DFT results

At the r²SCAN+rVV10 level, a-(Nb₂O₅)₀.₄₁₈(TiO₂)₀.₂₅₅(BaO)₀.₁₈₄(SiO₂)₀.₁₄₂ (remark: a learned potential made the glass) shows a high-frequency dielectric constant ε∞ of 4.18 and a zero-frequency dielectric constant of 23.6.
At the r²SCAN+rVV10 level, a-(ZrO₂)₀.₇₇₁(Nb₂O₅)₀.₁₁₇(GeO₂)₀.₀₅₆(TeO₂)₀.₀₅₆ (remark: a learned potential made the glass) shows a high-frequency dielectric constant ε∞ of 4.69 and a zero-frequency dielectric constant of 21.0.
At the r²SCAN+rVV10 level, a-(SiO₂)₀.₆₀₇(B₂O₃)₀.₁₉(GeO₂)₀.₂₀₂ (remark: a learned potential made the glass; the cells have voids) shows a high-frequency dielectric constant ε∞ of 2.18 and a zero-frequency dielectric constant of 3.82.
According to r²SCAN+rVV10, a-Si₀.₅₉Al₀.₄₁O₀.₇₃₅N₀.₇₀₆ (remark: a learned potential made the glass) has a high-frequency dielectric constant ε∞ of 3.29 and a zero-frequency dielectric constant of 7.52.
According to r²SCAN+rVV10, amorphous La64Hf30Zr6 oxide (remark: a learned potential made the glass) has a high-frequency dielectric constant ε∞ of 4.30 and a zero-frequency dielectric constant of 25.7.
According to r²SCAN+rVV10, amorphous Si78B22 oxynitride with 16% N (remark: a learned potential made the glass) has a high-frequency dielectric constant ε∞ of 2.45 and a zero-frequency dielectric constant of 4.49.
At the r²SCAN+rVV10 level, a-(SiO₂)₀.₅₅₆(SrO)₀.₃₇₄(Al₂O₃)₀.₀₇ (remark: a learned potential made the glass) shows a high-frequency dielectric constant ε∞ of 2.51 and a zero-frequency dielectric constant of 8.19.
At the r²SCAN+rVV10 level, a-In₂O₃–SnO₂ (78.6 mol% In₂O₃, 21.4 mol% SnO₂) (remark: a learned potential made the glass) shows a high-frequency dielectric constant ε∞ of 4.48 and a zero-frequency dielectric constant of 16.4.
At the r²SCAN+rVV10 level, a-Al₀.₅₇Hf₀.₄₃O₁.₅₉N₀.₀₈₄ (remark: a learned potential made the glass) shows a high-frequency dielectric constant ε∞ of 3.70 and a zero-frequency dielectric constant of 13.5.
According to r²SCAN+rVV10, a-(Nb₂O₅)₀.₃₇(Al₂O₃)₀.₃₅(La₂O₃)₀.₂₈ (remark: a learned potential made the glass) has a high-frequency dielectric constant ε∞ of 3.93 and a zero-frequency dielectric constant of 18.8.
At the r²SCAN+rVV10 level, a-(TiO₂)₀.₄₄₂(Nb₂O₅)₀.₀₆₁(Bi₂O₃)₀.₀₄₄(TeO₂)₀.₄₅₃ (remark: a learned potential made the glass) shows a high-frequency dielectric constant ε∞ of 4.89 and a zero-frequency dielectric constant of 25.1.
According to r²SCAN+rVV10, a-La₀.₅₈Hf₀.₄₂O₁.₀₄₁N₀.₄₄₆ (remark: a learned potential made the glass) has a high-frequency dielectric constant ε∞ of 5.10 and a zero-frequency dielectric constant of 27.4.
According to r²SCAN+rVV10, amorphous Si45As25Se30 (remark: a learned potential made the glass) has a high-frequency dielectric constant ε∞ of 8.45 and a zero-frequency dielectric constant of 10.4.
At the r²SCAN+rVV10 level, amorphous Ge23Se53S24 (remark: a learned potential made the glass) shows a high-frequency dielectric constant ε∞ of 5.68 and a zero-frequency dielectric constant of 7.21.
According to r²SCAN+rVV10, a-(TiO₂)₀.₇₀₁(Nb₂O₅)₀.₁₆₉(Bi₂O₃)₀.₁₃ (remark: a learned potential made the glass) has a high-frequency dielectric constant ε∞ of 5.32 and a zero-frequency dielectric constant of 31.8.
According to r²SCAN+rVV10, a-Hf₀.₅₄Al₀.₂₃Sr₀.₂₃O₀.₆₆₂N₀.₆₆₂ (remark: a learned potential made the glass) has a high-frequency dielectric constant ε∞ of 4.76 and a zero-frequency dielectric constant of 18.2.
At the r²SCAN+rVV10 level, a-(HfO₂)₀.₉₀₇(Ta₂O₅)₀.₀₉₃ (remark: a learned potential made the glass) shows a high-frequency dielectric constant ε∞ of 4.42 and a zero-frequency dielectric constant of 19.3.
At the r²SCAN+rVV10 level, a-Ge₂₅Si₈Se₃₃S₃₄ (at.%) (remark: a learned potential made the glass) shows a high-frequency dielectric constant ε∞ of 5.01 and a zero-frequency dielectric constant of 7.02.
At the r²SCAN+rVV10 level, a-Hf₀.₇₆Al₀.₂₄O₀.₇₅₂N₀.₇₅₂ (remark: a learned potential made the glass) shows a high-frequency dielectric constant ε∞ of 5.56 and a zero-frequency dielectric constant of 22.8.
At the r²SCAN+rVV10 level, a-(SiO₂)₀.₆₆₃(GeO₂)₀.₂₈₄(Na₂O)₀.₀₅₃ (remark: a learned potential made the glass) shows a high-frequency dielectric constant ε∞ of 2.30 and a zero-frequency dielectric constant of 4.92.
According to r²SCAN+rVV10, a-(ZrO₂)₀.₇(TiO₂)₀.₃ (remark: a learned potential made the glass) has a high-frequency dielectric constant ε∞ of 5.04 and a zero-frequency dielectric constant of 26.3.
At the r²SCAN+rVV10 level, a-(SiO₂)₀.₈₇(Al₂O₃)₀.₀₈₅(Na₂O)₀.₀₄₅ (remark: a learned potential made the glass; the cells have voids) shows a high-frequency dielectric constant ε∞ of 2.21 and a zero-frequency dielectric constant of 4.64.
At the r²SCAN+rVV10 level, a-(TiO₂)₀.₈₄(PbO)₀.₀₈(WO₃)₀.₀₈ (remark: a learned potential made the glass) shows a high-frequency dielectric constant ε∞ of 5.55 and a zero-frequency dielectric constant of 31.2.
At the r²SCAN+rVV10 level, a-Ge₅₀Sb₁₁Se₃₉ (at.%) (remark: a learned potential made the glass) shows a high-frequency dielectric constant ε∞ of 16.4 and a zero-frequency dielectric constant of 32.8.